Calculated properties

Within HSE06+D3, trigonal FrSbO3 in P-31c, No. 163 is found to have a unit-cell volume of 410.4 Å³ and a number of atoms in the cell of 20.
KInSTe in Cc was studied in MACE-MPA-0 (machine-learned potential), where its unit-cell volume equals 575.3 Å³ and its number of atoms in the cell equals 16.
Within PET-MAD-S 1.6 (machine-learned potential), tetragonal In4Ga2P3As3 in P-4m2, No. 115 is found to have a unit-cell volume (Z = 1) of 301.6 Å³ and a volume per atom of 25.14 Å³.
Within PBEsol, Mn2AlPb in I4mm is found to have a unit-cell volume (8 atoms) of 125.4 Å³.
Within r²SCAN+rVV10, monoclinic Zr2Nb2Cr6CoNi in P2/m, No. 10 is found to have a unit-cell volume of 166.6 Å³ and a number of formula units Z of 1.
hexagonal Ca3Ag3AsP2 in P-62c, No. 190 was studied in PET-OMat-S (machine-learned potential), where its unit-cell volume equals 373.5 Å³ and its number of atoms in the cell equals 18.
rhombohedral NiTe6O13 in R-3, No. 148 was studied in r²SCAN+U, where its unit-cell volume (hexagonal axes, 120 atoms) equals 1710 Å³ and its volume per atom equals 14.25 Å³.
GdGaSb2 in P6/mmm was studied in PBE+U, where its unit-cell volume (24 atoms) equals 631.7 Å³.